Simulation summary

DFT-r2SCAN run on triclinic InMg₂ [P1̄] finished: average volume per atom = 22.5 Å^3/atom
DFT-r2SCAN run on orthorhombic MoNbHf [Imma] finished: DOS within ~0.2 eV of E_F = 0.974 states/eV per atom, ħω_p (directional average) = 4.718 eV, directionally averaged resistivity–mean free path product = 10.10 10⁻¹⁶ Ω m²
r2SCAN with HSE06 band edges run on trigonal Cd₂Na₁₄O₉ [P3̄], sodium-on-cadmium antisite defect, growth conditions giving the lowest defect formation energy (remark: further charges may be stable) finished: formation energy E_f of the defect with charge +1 for a Fermi level at the top of the valence band = 1.27 eV, formation energy E_f of the defect with charge -1 for a Fermi level at the top of the valence band = 2.05 eV
r2SCAN + spin-orbit coupling run on BiOS [I4/mmm], electrons (remark: The undoped crystal's own electrons and holes change the coefficient by 10 μV/K or more up to 10¹⁸ per cm³ at 600 K and up to 10¹⁹ at 900 K, and the second set's often at heavier doping and lower temperature too. Those values hang on the gap, and on giving electrons and holes the same relaxation time. r2SCAN usually makes a gap too narrow. HSE06 gives these bands a gap of 0.92 eV) finished: highest power factor normalised by the relaxation time at 900 K with a Seebeck coefficient of magnitude no less than 100 microvolts per K = 16 ×10¹⁰ W/(m K² s)
r2SCAN+rVV10 run on monoclinic C₁₅H₁₄FeO₄ [Cc] finished: first-neighbor distance r(H–C) = 1.08 Å, first-neighbor distance r(C–O) = 1.21 Å, distance between nearest carbon atoms = 1.42 Å, first-neighbor distance r(Fe–C) = 2.01 Å
DFT-r2SCAN run on tetragonal BiRuAsO [P4/nmm] finished: average interband dielectric loss factor ε″ over the 800–2500 nm band = 9.8
DFT-r2SCAN run on NaAg3S2 [Fd-3m] finished: elastic stiffness C11 = 49.9 GPa, elastic stiffness C12 = 27.2 GPa, elastic stiffness C44 = 13.2 GPa
DFT-r2SCAN run on cubic TiY₃O [Pm3̄m], with the lattice vectors of Y₃ZrO finished: DOS within ~0.2 eV of E_F = 0.829 states/eV per atom, spin polarization around the Fermi energy = -21.49 %, polycrystalline shear modulus in the Voigt-Reuss-Hill approximation = 40.52 GPa, modulus of elasticity (Hill average) = 102.1 GPa, C11 = 101.0 GPa, C12 = 55.72 GPa
DFT-r2SCAN run on Ca4BiAsO [I4mm] finished: square root of the c-axis mean-square displacement (MSD) of Ca at 298 K = 0.104 Å, root-mean-square displacement of calcium perpendicular to the c axis at 298 K = 0.105 Å, square root of the c-axis mean-square displacement (MSD) of Bi at 298 K = 0.083 Å, root-mean-square displacement of bismuth perpendicular to the c axis at 298 K = 0.094 Å, square root of the c-axis mean-square displacement (MSD) of As at 298 K = 0.086 Å, root-mean-square displacement of arsenic perpendicular to the c axis at 298 K = 0.097 Å
DFT-r2SCAN run on hexagonal Ga₆Au₂LaBa₃ [P6/mmm] finished: distance between nearest gallium atoms = 2.48 Å, first-neighbor distance r(Au–Ga) = 2.69 Å, first-neighbor distance r(La–Ga) = 3.43 Å, first-neighbor distance r(Ba–Au) = 3.51 Å
r2SCANh run on Li3AsSe4 [I-42m] finished: average volume per atom = 23.8 Å^3/atom
r2SCAN+rVV10 run on amorphous Ti–Zr–Al–O (20.5 at.% Ti, 8.5 at.% Zr, 5.1 at.% Al and 65.8 at.% O) (remark: a learned potential made the glass) finished: high-frequency dielectric constant ε_∞ = 5.01, static dielectric constant = 26.7
r2SCAN+U run on TiV7O12 [P1] finished: elastic shear modulus = 93.2 GPa, elastic modulus (E) = 245 GPa, Poisson ratio = 0.31, density ρ = 4.86 g cm⁻³, bulk modulus −V(∂P/∂V) = 216 GPa, elastic anisotropy index Aᵁ = 0.11
DFT-r2SCAN run on cubic Ag₆Ba₄F₁₉ [I23] finished: N(E_F) = 0.23 per eV per atom
DFT-r2SCAN run on triclinic CsHS₂O₇ [P1̄] finished: elastic stiffness C44 = 4.9 GPa, elastic stiffness C55 = 5.5 GPa, elastic stiffness C66 = 7.3 GPa, elastic stiffness C14 = -3.0 GPa, elastic stiffness C15 = -0.6 GPa, elastic stiffness C16 = 1.0 GPa
DFT-r2SCAN run on double perovskite UMgBa₂O₆, neutral uranium vacancy, U-rich growth conditions finished: unrelaxed formation energy E_f = 22.38 eV, ΔM_tot = 0.0 Bohr magnetons
DFT-HSE06 run on Co2Pd2Ni [I4mm], (110) surface, 5.5 Å film finished: work function = 4.55 eV
DFT-r2SCAN run on monoclinic Nb₇LiO₁₂ [P2₁/c] finished: hole effective mass at 13° from the a* axis = 2.1 m_0, hole effective mass m_h* at 13° from [001] = 4.2 m_0, hole effective mass along b = 5.4 m_0
DFT-r2SCAN run on Sc3As2Te [I4/mmm] finished: electrical resistivity at 300 K = 21.0 micro-ohm cm
DFT-HSE06 run on monoclinic InScZnSe₃ [P2₁/m] finished: calculated minimum direct band gap = 1.91 eV, calculated SOC-corrected band gap = 1.39 eV
DFT-r2SCAN run on YCoAs2 [P4/nmm] finished: Bader volume averaged over Y sites = 14.9 Å3, Bader volume averaged over Co sites = 12.4 Å3, Bader volume averaged over As sites = 22.7 Å3
r2SCAN+rVV10 run on ML h-BN/Hf(0001) finished: rigid work of separation = 1.585 J m-2, interfacial spacing = 2.466 Å, work function Φ of the contact = 4.571 eV, shift of the vacuum level caused by the 2D overlayer = -1.172 eV
DFT-r2SCAN run on AgZn2InTe4 [I-42m] (remark: signs depend on the cell's orientation) finished: frequency-doubling coefficient d14 = 93.2 pm/V
DFT-r2SCAN run on ScCr2S4 [Imma] finished: formation enthalpy = -1.36 eV per atom